crystal	space group	case	functional	remark	magnetic moment [μB per atom]
C₁₂H₁₂Br₂Cl₂CuN₂	P1̄, #2	biaxially strained by +3% in the (001) plane	BEEF-vdW	-	0.0
β-MnS	F4̄3m, #216	-	MS2	in its own antiferromagnetic order	0.0